| crystal | space group | functional | imaginary part of the film's refractive index at 365 nm | film refractive index at 365 nm |
|---|---|---|---|---|
| Pr₄Te₃Se | R-3m | r2SCAN, with independent particles | 0.73 | 2.53 |